First-principles data

According to r²SCAN+rVV10, monoclinic Ca$_3$PBr$_3$ [P2$_1$/m, No. 11] has a distance between the nearest calcium and phosphorus atoms of 2.79 Å and a distance between the nearest calcium and bromine atoms of 2.88 Å.